Calculated properties

DFT (r2SCAN) run on ZrTiNi₆ (space group Cmmm, No. 65) finished: avg. distance from Zr to its 12 NNs = 2.601 angstrom